Compound	Symmetry	Method	Remark	Result
NbAlNa2O5	Ima2	r²SCAN	-	cell volume V 434.2 Å³; number of formula units Z 4
Ta7Ni3O20	P2/c	r²SCAN	-	cell volume V (60 atoms) 682.2 Å³; volume per atom 11.37 Å³
PdTeI2	P21/m	rev-vdW-DF2	doubtful: this method may have relaxed the cell to another structure than the given one	volume of the conventional unit cell 245.3 Å³; number of atoms in the cell 8
LiAgPd2	Fm-3m	PET-OMat-S (machine-learned potential)	-	unit cell volume (Z = 4) 248.2 Å³
orthorhombic BeSiN2	-	r²SCAN	-	cell volume V 133.6 Å³; number of atoms in the cell 16; volume per atom 8.350 Å³
YCa3NP2	Immm	PET-OMat-S+D3(BJ) (machine-learned potential)	-	unit cell volume 303.1 Å³; number of atoms in the cell 14
FeNi2SbO6	R-3	r2SCAN+U	-	conventional cell volume (hexagonal axes, 60 atoms) 632.4 Å³
Ni2ThY2	C2/m	r²SCAN	-	volume of the unit cell (20 atoms) 455.4 Å³; volume per atom 22.77 Å³
Ga6YLa2	R-3m	HSE	-	unit-cell volume (hexagonal axes, Z = 3) 621.3 Å³
Au5Ti3	P4/mmm	r²SCAN	-	unit cell volume (Z = 1) 136.0 Å³; volume per atom 17.00 Å³
Ta3Ti3Ge4	Amm2	PET-OMat-S (machine-learned potential)	-	unit-cell volume (Z = 2) 327.8 Å³
pyrite-type OsS2	-	r²SCAN	-	conventional cell volume (12 atoms) 180.2 Å³; volume per atom 15.02 Å³
AlBaSiF	P4/nmm	r2SCAN+D3(BJ)-ATM+SOC	-	volume of the conventional unit cell (Z = 2) 172.2 Å³; volume per atom 21.53 Å³
ordered Ta0.5Nb0.5Co	P2_1/m	GGA-PBEsol	-	volume of the unit cell (8 atoms) 111.0 Å³; volume per atom 13.87 Å³
WNbSi2C4	P3m1	AM05	-	unit-cell volume (8 atoms) 93.96 Å³
WSeTe	Pm	r2SCAN+D3(BJ)	-	unit cell volume 278.3 Å³; number of atoms in the cell 12